[HSE12s] InAu2Sb (P4/mmm): density of states within about 0.4 eV of the Fermi energy = 0.350 states/eV per atom
[r2SCAN] EuAu2Si2 (I4/mmm), (001) surface, ending in half a plane of Eu over Si: change in distance of the outermost Eu atoms from the slab midplane on relaxation = -0.28 Å
[DD-RSH-CAM] WMo3S8 (P-6m2), V(S), 2h (1/3, 2/3, z) site with z = 0.44: ε(0/-) − Ev = 1.00 eV, Ec − ε(0/-) = 0.45 eV
[HSE06] HfZr5C5 (P-1), neutral N interstitial, 33-atom cell: density of states within about 0.4 eV of the Fermi energy = 0.193 states/eV per atom
[r2SCAN] Nb2MnPt3 (Cmmm): electronic density of states N(EF) with SO coupling = 0.58 per eV per atom, cohesion energy calculated with SO coupling = 5.84 eV per atom
[HSE06 + SOC] Ba2ZrTiN4 (P4mm): undoped Seebeck coefficient at 900 K in the density-of-states scattering model = -982 μV/K
[r²SCAN + SOC] Zn5TeSe4 (I-4m2), p-type carriers: Seebeck coefficient at 600 K and a carrier concentration of 1e+18 cm⁻³ = 582 μV/K, Seebeck coefficient at 600 K and a carrier concentration of 1e+19 cm⁻³ = 388 μV/K, Seebeck coefficient at 600 K and a carrier concentration of 1e+20 cm⁻³ = 223 μV/K, Seebeck coefficient at 600 K and a carrier concentration of 1e+21 cm⁻³ = 102 μV/K
[r2SCAN] La21Cr8C12Sb7 (Fm-3m): main component Vzz of the EFG tensor at Cr = 5.48 ×10²¹ V/m², EFG asymmetry parameter η at the Cr site = 0.00, Cr quadrupolar coupling constant CQ (absolute value) = 19.9 MHz, Cr NQR frequency ν_NQR (highest line) = 9.94 MHz, main component Vzz of the EFG tensor at C = 1.43 ×10²¹ V/m², EFG asymmetry parameter η at the C site = 0.58
[r2SCAN] K4Rh3IrO8 (R-3m): calculated band gap with SOC = 1.53 eV
[r²SCAN with HSE06 band edges] InGaAs2(001) covered by Hf2Ga (remark: this method failed its lab check): electron injection barrier = -0.17 eV, hole injection barrier = 0.69 eV
[PET-MAD-S 1.6+D3(BJ) (machine-learned potential)] Cs2CaH2F2 (I4/mmm), at 4 gigapascals: wavenumber of the lowest-lying optical phonon at the Brillouin zone centre (negative if imaginary) = 60.15 cm^-1
[r²SCAN+D3(BJ)] Ta2Sn2S7Se (P3m1), +1.5% uniaxial strain along [11-20], other dimensions held: density of states within about 0.4 eV of the Fermi energy = 0.314 states/eV per atom, elastic strain energy = 2.272 meV per atom, σ (uniaxial, tension positive) = 2.180 GPa
[r²SCAN, Reuss's bound at 300 K] MgSiF6 (magnesium hexafluorosilicate) (R-3): bulk modulus (Reuss bound) at 300 K calculated with r²SCAN = 24.8 GPa
[PBEsol] HgAsP (11-20) (P3m1), 10.5 Å thick film: vacuum work function = 4.7 eV
[r2SCAN] BaLaSi2 (Amm2): product of resistivity and electron mean free path along the least favourable axis = 85.0 ×10⁻¹⁶ Ω m²
[r²SCAN+rVV10 with HSE06 band edges] K2Mg2AsP (P4mm), Li on Mg's site (remark: further charges may be stable): unpaired electron count at charge 0 = 1, unpaired electron count at charge -1 = 0.00
[r2SCAN] ZnGeTeO6 (P312): ordinary refractive index = 2.025, refractive index for light polarized along the c axis = 1.870
[r²SCAN with HSE06's shift] non-crystalline Si0.58H0.42 (1.797 g/cm3) (remark: a learned potential made the glass; this method failed a lab check: refractive index): n(633 nm) = 3.092
[HSE06 + SOC] In0.0625Ga0.9375N/Al0.5625Ga0.4375N heterojunction grown on ZnO(0001): conduction band step from In0.0625Ga0.9375N to Al0.5625Ga0.4375N = 0.789 eV, calculated band gap of In0.0625Ga0.9375N = 2.900 eV, calculated band gap of Al0.5625Ga0.4375N = 3.953 eV
[SOGGA11] Cd3Hg2S3Te2 (I-4m2), -1.2% uniaxial strain along [001]: volume per atom = 32 Å³/atom
[r²SCAN+rVV10] In2Se3-oct/PtTe2 vdW heterojunction (remark: unreliable, as it has next to no gap): interlayer adhesion energy = 15.03 meV/Å^2, vdW gap width = 3.519 Å, interfacial dipole step ΔV = 0.39 eV
[r²SCAN+rVV10] Y2Te3 (yttrium(III) telluride) (C2/m): elastic constant C46 = 5.6 GPa
[LDA] NiSiP (F-43m): density of states within about 0.2 eV of the Fermi energy = 0.576 states/eV per atom, ⟨vF⟩ = 5.336 10⁵ m/s
[r²SCAN+rVV10 shifted to the HSE06 gap] NbHSe2 (R3m): calculated E_onset − Eg = 0.64 eV, direct absorption onset at α = 10 μm⁻¹ = 2.81 eV, α at 589 nm (direct transitions only) = 0.00 per μm, theoretical maximum power conversion efficiency of a 0.5 μm thick solar cell from direct absorption = 7.9 %